Simulation summary

Crystal  Space group  Case  experiment  Functional  Result
orthorhombic Cu3Ni  Cmmm, no. 65  (001) surface plane, top layer 2 Cu, then NiCu  -  DFT-r2SCAN  work function φ 4.65 eV
tetragonal Ta2HfGe2  P4/mbm, no. 127  (100) surface plane, 13.9 Å thick  -  DFT-HSE06  work function φ 4.40 eV
Fr2RbAlCl6  Fm-3m  -  -  r2SCAN+rVV10  average Bader volume of Fr 44.0 Å3; average Bader volume of Rb 25.1 Å3; average Bader volume of Al 4.2 Å3; average Bader volume of Cl 32.6 Å3
MgMnGa4Se8  P-4  at 300 K  -  r2SCAN+rVV10  phonon thermal conductivity in the a direction inside one 100 nm grain 2.8 W/(m K); b-axis κ_ph within one 100 nm crystallite 2.8 W/(m K); lattice thermal conductivity along the c axis within a single 100 nm grain 3.8 W/(m K)
cubic AlRhRuSi  F-43m, no. 216  (110) surface plane, 10.4 Å thick  -  DFT (LDA)  work function φ 5.15 eV
orthorhombic AuK2P  Cmcm, no. 63  Mn on the Au site, under the most favorable growth conditions for the defect  -  r2SCAN+rVV10 with HSE06 band edges  formation energy (charge -1, Fermi level at VBM) 2.73 eV
double perovskite ReYBa2O6  -  -  -  DFT-r2SCAN  density 7.27 g/cm^3; ΔE vs. competing phases -25 meV/atom; cohesive energy 6.18 eV/atom; electronic DOS g(E_F) 0.40 per eV per atom
cubic Cu  Fm-3m, no. 225  -  C44 = 75.4 GPa (single crystal, 298 K, adiabatic), C66 = 75.2 GPa (single crystal)  vdW-DF2  second-order elastic constant C33 126 GPa; second-order elastic constant C44 48.3 GPa; second-order elastic constant C66 48.3 GPa